Simulation summary

When Mg6NiFeO8 in Pmmm is calculated with r²SCAN+U, the mean atomic volume is 9.4 Å^3/atom.
We ran hybrid DFT (HSE06) on LaPt2GeSb in P21/m and found that its calculated VBM–CBM gap is 0.00 eV.
When scheelite-type HoCrO4 is calculated with r²SCAN+U, the effective mass of conduction electrons within the a–b plane is 1.6 mₑ and the me* along c is 6.2 mₑ.
When BaBeAsH in P4/nmm is calculated with DFT (r2SCAN), the calculated Eg (direct) is 1.26 eV.